Ga5As3Te3 in Pmm2, (100) surface
functional: r2SCAN+rVV10
surface energy σ: 0.63 J m⁻²

YRuSi in P4/nmm, (100) surface, 10.4 Å film
functional: r2SCAN+SOC
remark: doubtful: it includes the strain energy of another functional's geometry
surface energy σ: 1.81 J m⁻²

RbLi₆(BO₃)₂F(031) in Pnma, no. 62, terminated by 0.5 F (out of Li₂B₂O₂F) over a half-occupied layer of Rb, 0.5 Li (out of 2 Li), 1.5 Li (out of 2 Li), a half-occupied layer of Rb, O, LiO, O, Li₂B₂O₂F₀.₅ (out of Li₂B₂O₂F) and LiO
functional: DFT-r2SCAN
surface energy σ: 0.74 J m⁻²

Zn$_5$Ba$_4$As$_4$O$_3$ in C222$_1$, (151) slab
functional: r2SCAN+rVV10
surface energy σ: 0.81 J m⁻²

Fe$_5$Zn intermetallic in P4/mmm, (001) slab
functional: DFT-r2SCAN
surface energy σ: 1.76 J m⁻²

ScCo$_4$In intermetallic in F$\bar{4}$3m, (111) slab
functional: DFT-r2SCAN
surface energy σ: 1.92 J m⁻²

Li2RhIn in F-43m, (111) surface
functional: DFT-r2SCAN
surface energy σ: 0.88 J m⁻²

Mn$_5$ZnGa$_2$ intermetallic in I4/mmm, (100) slab, 3.8 Å thick film
functional: r2SCAN+SOC
remark: doubtful: it includes the strain energy of another functional's geometry
surface energy σ: 1.53 J m⁻²

HgCu$_2$GeSe$_2$S$_2$ in C2, (110) slab
functional: DFT-r2SCAN
surface energy σ: 0.41 J m⁻²

NbCuGa$_2$ intermetallic in P4/mmm, (111) slab, terminated by NbCuGa$_2$ over NbCuGa$_2$
functional: DFT-r2SCAN
surface energy σ: 1.63 J m⁻²

ordered Zr$_{0.25}$Ti$_{0.75}$Mn$_2$ in P3m1, (10$\bar{1}$2) slab, NSP calculation
functional: DFT-PBEsol
surface energy σ: 3.21 J m⁻²

HfPo in Fm$\bar{3}$m, (001) slab, 5.9 Å thick film
functional: r2SCAN+SOC
remark: doubtful: it includes the strain energy of another functional's geometry
surface energy σ: -0.65 J m⁻²

ordered CuGaTe$_{0.5}$Se$_{1.5}$ in C2, (110) slab
functional: DFT-r2SCAN
surface energy σ: 0.44 J m⁻²

NaTl-type ZnLi in Fd$\bar{3}$m, (100) slab, terminated by ZnLi over ZnLi
functional: DFT-r2SCAN
surface energy σ: 0.91 J m⁻²

Y$_6$In$_5$Ga intermetallic in Cmmm, (100) slab, 7.8 Å thick film
functional: DFT-r2SCAN
surface energy σ: 0.97 J m⁻²

ordered Li$_2$Mg$_{0.5}$Hg$_{0.5}$ in P2$_1$/m, (011) slab
functional: DFT-r2SCAN
surface energy σ: 0.57 J m⁻²